With r²SCAN, we obtain for B3Ba5ClO9 in C2221 a hull distance of 0.0 meV/atom, a cohesive energy of 6.14 eV atom⁻¹ and a ρ of 4.82 g/cm3.

Calculations on Cs3GeTe3 in C2/c with r²SCAN+rVV10 yield a hull distance of 0.0 meV/atom, a cohesive energy of 3.00 eV atom⁻¹, a ρ of 4.65 g/cm3 and a SOC-corrected formation energy of -1.009 eV atom⁻¹.

Calculations on lead nickel tungstate in Fm-3m with r²SCAN+U yield a hull distance of 39 meV/atom and a ρ of 9.94 g/cm3.

Calculations on LiO4Tl2V in Cmc21 with r²SCAN yield a hull distance of 44 meV/atom, a cohesive energy of 4.65 eV atom⁻¹, a ρ of 6.64 g/cm3 and a SOC-corrected formation energy of -1.887 eV atom⁻¹.